| Formula | System | Theory | E_seg (from bulk Si) [eV] | E_seg (from bulk Ge) [eV] | Transfer energy from bulk Si to bulk Ge [eV] | Band offset shift (Ge − Si) [eV] |
|---|---|---|---|---|---|---|
| interstitial O at the Ge/Si(111) interface | 1.95×10¹⁴ per cm² | r²SCAN | -0.01 | -1.39 | 1.38 | -0.03 |